DFT results

## Bi2NdO4Br [P4/mmm, no. 123], Bi antisite on the Nd site
r2SCAN with HSE06 band edges results
number of unpaired electrons outside 4f shells in charge state +2: 0.00
number of unpaired electrons outside 4f shells in charge state +1: 1
number of unpaired electrons outside 4f shells in charge state 0: 0.00

## β-SiC, Er dopant on a C site
r2SCAN with HSE06 band edges results
remark: further charges may be stable
number of unpaired electrons outside 4f shells in charge state +3: 0.00
number of unpaired electrons outside 4f shells in charge state +2: 1
number of unpaired electrons outside 4f shells in charge state 0: 1

## AlGa2N3 [Imm2, no. 44], Gd dopant on a Ga site
r2SCAN with HSE06 band edges results
number of unpaired electrons outside 4f shells in charge state +1: 1
number of unpaired electrons outside 4f shells in charge state 0: 0.00